Calculated properties

We ran HSE12 on Sc8Si5C (I-4) and found that its volume of the unit cell is 519.8 Å³ and its number of atoms in the cell is 28. We ran HSE06+D3 on CdGa₄Sb₄S (Cm) and found that its volume of the unit cell (Z = 2) is 539.4 Å³. When TlScS₂ (R3̄m) is calculated with r2SCAN meta-GGA, the cell volume (hexagonal axes) is 279.4 Å³ and the number of formula units Z is 3. We ran DFT (PBEsol) on TiTa₅Re₁₀N₂₄ (C2/m) and found that its conventional cell volume is 868.0 Å³ and its number of formula units Z is 2. When YScTe₃Se (P1̄) is calculated with r2SCAN meta-GGA, the volume of the unit cell (12 atoms) is 354.4 Å³ and the volume per atom is 29.53 Å³. We ran DFT (PBEsol) on ScGaN₂ (R3̄m) and found that its unit cell volume (hexagonal axes) is 123.2 Å³ and its number of atoms in the cell is 12. We ran OFR2 on RbAuTeSe2 (C2/c) and found that its unit cell volume (Z = 4) is 615.2 Å³. We ran r2SCAN+rVV10 on stannite-type Ag₂ZnSnS₄ and found that its volume of the unit cell (16 atoms) is 361.0 Å³. We ran r2SCAN+D3(BJ) on As₃PTe₆ (Cm) and found that its unit cell volume is 574.2 Å³ and its number of formula units Z is 2. When MnBi (P6₃/mmc) is calculated with revTPSS, the volume of the unit cell (4 atoms) is 88.73 Å³ and the volume per atom is 22.18 Å³. When SrCaO₂ (P4/mmm) is calculated with PET-OMat-S (machine-learned potential), the conventional cell volume is 64.03 Å³, the number of formula units Z is 1 and the volume per atom is 16.01 Å³. We ran DFT (PBE) on K₄OBr₂ (I4/mmm) and found that its conventional cell volume (14 atoms) is 457.7 Å³. When alpha-ThSi2-type LaSi₂ (I4₁/amd) is calculated with r2SCANh, the volume of the unit cell (12 atoms) is 262.9 Å³ and the volume per atom is 21.91 Å³. When Nb₂Mn₄GeSi (P4/mmm) is calculated with BEEF-vdW, the unit cell volume is 105.2 Å³ and the number of formula units Z is 1. When MnTeO₃ (Pnma) is calculated with r2SCAN meta-GGA, the cell volume (20 atoms) is 259.0 Å³. We ran r2SCAN meta-GGA on BaPdSi (P2₁3) and found that its unit cell volume is 301.2 Å³ and its number of formula units Z is 4.